Calculated properties

With GGA-PBEsol, we obtain for Zn2HfSnO6 [P21/c] a unit-cell volume (Z = 2) of 222.1 Å³.
With SOGGA, we obtain for N<sub>8</sub>Si<sub>5</sub>Sn [F-43m] a cell volume V of 505.9 Å³ and a number of formula units Z of 4.
Calculations on Ba<sub>4</sub>Zr<sub>3</sub>Se<sub>10</sub> (barium zirconium selenide) [I4/mmm] with MACE-MPA-0 (machine-learned potential) yield a conventional cell volume (Z = 2) of 1036 Å³.
With r2SCAN+D3(BJ), we obtain for AlB<sub>3</sub>N<sub>4</sub> [Imm2] a volume of the unit cell (Z = 2) of 158.2 Å³.
With r²SCAN, we obtain for MnMoN<sub>2</sub> (manganese molybdenum nitride) [Pbcm] a cell volume V of 160.6 Å³ and a number of atoms in the cell of 16.
With rigid-ion Morse (force field), we obtain for CaZrO<sub>3</sub> (calcium zirconate) [R-3] a unit cell volume (hexagonal axes, 30 atoms) of 417.6 Å³.
With r2SCAN+rVV10, we obtain for GaReI<sub>6</sub> (gallium rhenium iodide) [P-1] a volume of the unit cell of 2040 Å³ and a number of atoms in the cell of 48.
Calculations on Hg<sub>3</sub>BeS<sub>4</sub> (mercury beryllium sulfide) [I-42m] with r2SCAN+rVV10 yield a volume of the unit cell of 353.3 Å³ and a number of atoms in the cell of 16.
With LDA, we obtain for KTlBr<sub>2</sub> (potassium thallium bromide) [R-3m] a unit cell volume (hexagonal axes) of 393.7 Å³ and a number of atoms in the cell of 12.
With r²SCAN, we obtain for SnClF (tin(II) chloride fluoride) [Aem2] a conventional cell volume (12 atoms) of 268.6 Å³.
Calculations on Ba<sub>3</sub>Cl<sub>2</sub>O<sub>5</sub>Tb<sub>2</sub> [I4/mmm] with SevenNet-l3i5 (machine-learned potential) yield a cell volume V of 507.7 Å³ and a number of atoms in the cell of 24.
Calculations on WPt<sub>3</sub> intermetallic [P6<sub>3</sub>/mmc] with GGA-PBEsol yield a unit cell volume (Z = 2) of 120.5 Å³ and a volume per atom of 15.07 Å³.